DFT results

Calculations on BaLaAlO4 in P212121 with r²SCAN+U ΔSCF, scaled to measurement yield an estimated energy of Ce³⁺'s lowest 4f-5d absorption of 3.25 eV.

Calculations on the (31̄2̄1) surface of Li₂CrO₄ (lithium chromate) in R3̄ (nonmagnetic calculation) with r²SCAN+U yield a surface energy of 0.45 J/m2.

With r²SCANh, we obtain for RuTiSrKO₆ in F4̄3m a volume of 11.8 Å³/atom.

Calculations on Mn₆SrO₁₁ in Cmc2₁ with r²SCAN+U yield an elastic constant (C44) of 80.6 GPa, an elastic constant (C55) of 60.0 GPa and an elastic constant (C66) of 53.9 GPa.

With r²SCAN with HSE06 band edges, we obtain for Ag_{K} in K₃P₆N₁₁ in P4₁32 (4a site at (0.38, 0.38, 0.38)) a transition level above valence band (+1/0) of 0.49 eV, a transition level below conduction band (+1/0) of 4.90 eV, a transition level above valence band (0/-1) of 3.71 eV, a transition level below conduction band (0/-1) of 1.68 eV, a transition level above valence band (-1/-2) of 4.57 eV and a transition level below conduction band (-1/-2) of 0.82 eV.

With r²SCAN+rVV10, we obtain for Rb2CuCl5 in I4mm a net moment of 0.00 μB/atom.

Calculations on Pd4Zn2GaSn in P4/mmm with HSE06 yield a volume of 15.2 Å³/atom.

With r2SCAN, we obtain for CuCe₂LiO₂Te₂ in P4̄m2 a field gradient's asymmetry (Te) of 0.47.

Calculations on γ-selenium dioxide in Pmc2₁ with r²SCAN+rVV10 yield a mean phonon frequency (Se) of 232 cm-1 and a mean phonon frequency (O) of 427 cm-1.

Calculations on FeO (iron(II) oxide) in C2/m with r²SCAN+U yield a nearest neighbours (Fe–O) of 2.14 Å.

Calculations on As₀.₄₂Te₀.₂₃Se₀.₃₅ glass with r²SCAN+rVV10 (remark: a learned potential made the glass; its conductivities tend to be high) yield a Cahill-Pohl minimum thermal conductivity at 300 K of 0.26 W/(m K), a Cahill-Pohl minimum thermal conductivity at high temperature of 0.26 W/(m K), a longitudinal speed of sound of 2.20 km/s and a transverse speed of sound of 1.19 km/s.

With r²SCAN+rVV10, we obtain for BaTe(100) grown on RbBr(100) a work of separation of 0.485 J/m², a shortest distance across of 3.45 Å and an interface dipole of 0.759 eV.

Calculations on AlAuAt₄ in I4̄ with r²SCAN+rVV10 yield an energy above hull of 54 meV/atom, a density of 7.32 g/cm³ and a formation energy with spin-orbit coupling of -0.158 eV/atom.

With r²SCAN with HSE06 band edges, we obtain for K_{Ba} in TaBiBa₂O₆ in C2/m (in the growth environment that most promotes this defect) (remark: The perfect crystal gains by a distortion that a defect or a carrier set off in another calculation, so it is probably unstable at 0 K, and these numbers are for the undistorted form) a formation energy with Fermi level in mid gap of -0.88 eV.

With rVV10, we obtain for 1T-niobium ditelluride in P3̄m1 (-2.4% [112̄0] uniaxial strain) a density of states within about 0.2 eV of the Fermi level of 0.708 states/eV per atom, a mean Fermi velocity of 4.192 10⁵ m/s, an energy relative to the unstrained cell of 4.117 meV/atom and a uniaxial stress, positive in tension of -1.999 GPa.

With r2SCAN, we obtain for GaZr in I4₁/amd a phonon-limited resistivity at 300 K of 32.0 μΩ cm.